DFT results

Pt6 Rh2 Zn1 (C2/m) by r2SCAN => D(E_F) with spin-orbit interaction 1.13 per eV per atom, cohesive energy including spin-orbit coupling 4.91 eV per atom
W2IrPt (Pmmm) by r2SCAN => D(E_F) with spin-orbit interaction 0.55 per eV per atom, cohesive energy including spin-orbit coupling 6.92 eV per atom
UNi2As2 (P4/nmm) by r2SCAN => D(E_F) with spin-orbit interaction 0.64 per eV per atom
Al1 Au6 Zn2 (C2/m) by r2SCAN => D(E_F) with spin-orbit interaction 0.20 per eV per atom